Simulation summary

Q: What does r2SCAN give for K₆PuO₆ in #148?
A: The energy above the convex hull is 0.0 meV atom⁻¹, the cohesive energy of the solid is 3.93 eV per atom, the density is 3.92 g/cc and the formation energy per atom including spin-orbit coupling is -2.006 eV per atom.

Q: What does r²SCAN+U give for Bi₆Zn₃Fe₄O₂₄ in #2?
A: The energy above the convex hull is 135 meV atom⁻¹, the density is 6.78 g/cc and the formation energy per atom including spin-orbit coupling is -1.111 eV per atom.

Q: What does r²SCAN+U+rVV10 give for CsIn2CrCl6 in Pmn21?
A: The energy above the convex hull is 54 meV atom⁻¹ and the density is 3.65 g/cc.

Q: What does r²SCAN+rVV10 give for Rb₂MnSnSe₄ in #70?
A: The energy above the convex hull is 27 meV atom⁻¹, the cohesive energy of the solid is 3.44 eV per atom, the density is 4.22 g/cc and the formation energy per atom including spin-orbit coupling is -1.016 eV per atom.